First-principles data

Formula & Space group & Theory & Result \\
\hline
Rb3OsO4(OH)2 & No. 11 & r2SCAN meta-GGA & cell volume 386.6 Å³; number of atoms in the cell 24; volume per atom 16.11 Å³ \\
Zr4TiV3As4 & No. 12 & DFT (PBEsol) & unit cell volume (24 atoms) 394.1 Å³ \\
Co7Ni & No. 225 & EAM (force field) & unit-cell volume 356.3 Å³; number of atoms in the cell 32 \\
H2As2ZrO6 & P-3 & r2SCAN+D3(BJ) & cell volume (Z = 1) 142.9 Å³ \\